First-principles data

Calculations on Au₂MgS₂Se₂Si (C2, monoclinic) with GGA-PBEsol yield a density of 6.219 g/cm³, a mean distance to the nearest neighbour of 2.296 Å, a lattice constant a of 12.53 Å, a lattice constant b of 6.137 Å, a lattice constant c of 5.043 Å and a β of the conventional cell of 113.1 °.